Compound & Symmetry & Functional & Result \\
\hline
Ti6C4Bi & Cmcm & DFT-r2SCAN & unit cell volume 561.4 Å³; number of atoms in the cell 44 \\
Al$_{2}$LaNaGe$_{2}$ & Pmm2 & PET-MAD-S 1.6 (machine-learned potential) & unit cell volume (Z = 1) 142.3 Å³; volume per atom 23.71 Å³ \\
CsCuHgSe$_{2}$ & Cccm, orthorhombic & r2SCAN+rVV10 & unit cell volume (20 atoms) 534.6 Å³ \\
CrCuTe$_{4}$ & P2/m, monoclinic & MACE-MPA-0 (machine-learned potential) & unit cell volume (Z = 1) 160.5 Å³; volume per atom 26.75 Å³ \\
SnZrVTe$_{6}$ & Cm, monoclinic & rVV10 & unit cell volume (18 atoms) 552.3 Å³ \\
GaScAl3N5 & P1 & PET-MAD-S 1.6 (machine-learned potential) & unit cell volume 113.6 Å³; number of atoms in the cell 10; volume per atom 11.36 Å³ \\
wurtzite gallium(III) nitride & P6$_{3}$mc, hexagonal & BEEF-vdW & unit cell volume 47.52 Å³; number of atoms in the cell 4; volume per atom 11.88 Å³ \\
Ba$_{10}$InGa & I4/mmm, tetragonal & DFT-HSE06 & unit cell volume 1370 Å³; number of formula units Z 2 \\
δ-Pd$_{2}$Al$_{3}$ & P$\bar{3}$m1, trigonal & EAM (force field) & unit cell volume (5 atoms) 88.52 Å³ \\
GaAlAsSb & Pmm2, orthorhombic & r2SCAN+D3(BJ) & unit cell volume 102.1 Å³; number of formula units Z 1 \\
Ta$_{3}$Nb$_{3}$Pt$_{2}$ & R32, rhombohedral & DFT-r2SCAN & unit cell volume (hexagonal axes) 414.0 Å³; number of formula units Z 3 \\
Ti2CN & P-3m1 & MACE-MPA-0 (machine-learned potential) & unit cell volume 39.32 Å³; number of formula units Z 1 \\
lithium phosphinate & C2/m, monoclinic & r2SCAN+rVV10 & unit cell volume 292.1 Å³; number of formula units Z 4 \\
LaIrP & I4$_{1}$md, tetragonal & DFT-HSE06 & unit cell volume (12 atoms) 244.7 Å³ \\
Hf$_{2}$SrBaO$_{6}$ & Imm2 & r2SCAN+rVV10 & unit cell volume 280.6 Å³; number of formula units Z 2 \\
PrCoCuB$_{2}$ & F222, orthorhombic & DFT-PBEsol & unit cell volume (Z = 4) 245.1 Å³ \\
PtMnO$_{2}$ & R$\bar{3}$m, rhombohedral & DFT-r2SCAN & unit cell volume (hexagonal axes, Z = 3) 139.1 Å³; volume per atom 11.59 Å³ \\
Ba$_{2}$IrRhBi$_{2}$F$_{2}$ & P$\bar{4}$m2, tetragonal & PET-MAD-S 1.6 (machine-learned potential) & unit cell volume (8 atoms) 186.8 Å³ \\
Fe$_{5}$CoPt$_{2}$ & R$\bar{3}$m, rhombohedral & DFT-r2SCAN & unit cell volume (hexagonal axes, 24 atoms) 311.5 Å³ \\
Cs$_{3}$Li$_{3}$Bi$_{2}$ & R$\bar{3}$m, rhombohedral & DFT (LDA) & unit cell volume (hexagonal axes) 901.0 Å³; number of formula units Z 3 \\
PdCuSc$_{2}$ & Fm$\bar{3}$m, cubic & DFT-r2SCAN & unit cell volume (16 atoms) 280.6 Å³ \\
CuSn$_{4}$ & I4/mmm, tetragonal & DFT-r2SCAN & unit cell volume (Z = 2) 248.8 Å³; volume per atom 24.88 Å³ \\
Ca$_{2}$LaCu & P4mm, tetragonal & DFT-HSE06 & unit cell volume 133.8 Å³; number of atoms in the cell 4 \\
Ta$_{2}$MoC$_{3}$ & C2/m, monoclinic & DFT-r2SCAN & unit cell volume (Z = 4) 260.9 Å³; volume per atom 10.87 Å³ \\